Calculated properties

ordered CaAu₂Sn₀.₅Ge₁.₅ in P4̄m2 was studied in r²SCAN, where its computed band gap with SOC equals 0.00 eV.
MnRuIrSn in F4̄3m was studied in r²SCAN, where its computed band gap with SOC equals 0.00 eV.
A randomly mixed alloy of Sr₃Si₀.₅Ge₀.₅O in Pnma was studied in HSE, where its computed band gap with SOC equals 0.67 eV and its computed bandgap bowing coefficient b equals 0.06 eV.
Within r²SCAN, Sr₂Pd₆Bi in C2/m is found to have a computed band gap with SOC of 0.00 eV.
Cr₂Rh₅Ir in Pbam was studied in r²SCAN, where its computed band gap with SOC equals 0.00 eV.
In₄I₄Br in C2/m was studied in r²SCAN+rVV10, where its computed band gap with SOC equals 0.00 eV.
PdSnSe in Pca2₁ was studied in HSE, where its computed band gap with SOC equals 0.00 eV.
Within r²SCAN, ThMg₃Rh₄ in R3̄m is found to have a computed band gap with SOC of 0.00 eV.
Within r²SCAN+rVV10, AgGe₂SbTe₄ in Fmm2 is found to have a computed band gap with SOC of 0.00 eV.
Within r²SCAN, SrPtZnAl₂ in I4mm is found to have a computed band gap with SOC of 0.00 eV.
Y₅Rh₄Au in P4/mmm was studied in r²SCAN, where its computed band gap with SOC equals 0.00 eV.
Sr₂CaPt₂ in Immm was studied in r²SCAN, where its computed band gap with SOC equals 0.00 eV.
Within HSE, a randomly mixed alloy of InₓGa₁₋ₓAs (x = 0.378) in F4̄3m is found to have a computed band gap with SOC of 0.83 eV and a computed bandgap bowing coefficient b of 0.58 eV.
Within r²SCAN, CrPd12Sn3 in P4/mmm is found to have a computed band gap with SOC of 0.00 eV.
Sc₈As₃Te₄S in R3̄m was studied in r²SCAN, where its computed band gap with SOC equals 0.00 eV.
Ca₂YHfSb₄ in P2/m was studied in r²SCAN+rVV10, where its computed band gap with SOC equals 0.00 eV.
Within HSE, BaMgZnBi₂ in P3m1 is found to have a computed band gap with SOC of 0.00 eV.
Within HSE, a random alloy of AlSb0.109P0.891 in F-43m is found to have a computed band gap with SOC of 1.93 eV, a computed bandgap bowing coefficient b of 2.96 eV and an Eg bowing b including spin-orbit effects of 3.39 eV.
Within r²SCAN, CaPt₄B in P6/mmm is found to have a computed band gap with SOC of 0.00 eV.
Cs4CaSn3Br12 in Im-3m was studied in HSE, where its computed band gap with SOC equals 1.62 eV.
Within r²SCAN+rVV10, Cs6Au2ICl2 in C2/m is found to have a computed band gap with SOC of 0.00 eV.
Eu₃UO₆ in R3̄ was studied in r²SCAN, where its computed band gap with SOC equals 0.00 eV.
YIrBi in P6̄2m was studied in r²SCAN, where its computed band gap with SOC equals 0.00 eV.
Within r²SCAN, Sr₂Ca₆Pt in Fm3̄m is found to have a computed band gap with SOC of 0.00 eV.
Within r²SCAN+rVV10, AuSbPo in C2/c is found to have a computed band gap with SOC of 0.00 eV.
A random alloy of Sr0.35Ca0.65WO4 in I41/a was studied in HSE, where its computed band gap with SOC equals 5.78 eV and its computed bandgap bowing coefficient b equals 0.07 eV.
YAgBi₂₂Al₈O₄₈ in P1 was studied in r²SCANh, where its computed band gap with SOC equals 1.80 eV, its density equals 7.90 g/cm^3 and its E_compound − E_competing phases equals 77 meV atom⁻¹.
Within r²SCAN, Mn₂Ni₉Sb in P4/mmm is found to have a computed band gap with SOC of 0.00 eV.
Within HSE, La₃IrNSe in P2₁/m is found to have a computed band gap with SOC of 0.00 eV.
Within HSE, a randomly mixed alloy of MgGeₓSi₁₋ₓAs₂ (x = 0.5) in I4̄2d is found to have a computed band gap with SOC of 1.80 eV.
Within HSEsol, In8Ga24BiP31 in R3m is found to have a computed band gap with SOC of 1.62 eV, a density of 4.56 g/cm^3 and an E_compound − E_competing phases of 38 meV atom⁻¹.
CoAuSb₂ in P3̄m1 was studied in r²SCAN, where its computed band gap with SOC equals 0.00 eV.